Calculated properties

* rhombohedral FeCo3Ni in R3m, #160: LDA (remark: another spin order may be lower) magnetic moment 7.85 μB/formula unit
* tetragonal ZnIn2Br4 in P42/mcm, #132: r2SCAN+rVV10 magnetic moment 0.00 μB/formula unit
* trigonal Y3GaI3 in P-31m, #162: r2SCAN magnetic moment 0.00 μB/formula unit
* ScHf4C4N in I4/mmm: r2SCAN magnetic moment 0.00 μB/formula unit
* orthorhombic Li4Ti5O12 in Imma, #74: HSE06 magnetic moment 0.00 μB/formula unit
* orthorhombic MnFe2Al3 in Cmmm, #65: r2SCAN magnetic moment 0.00 μB/formula unit
* rhombohedral NiSe in R-3m, #166: PBEsol magnetic moment 0.00 μB/formula unit
* monoclinic LiInTe2O8 in C2/c, #15: r2SCAN magnetic moment 0.00 μB/formula unit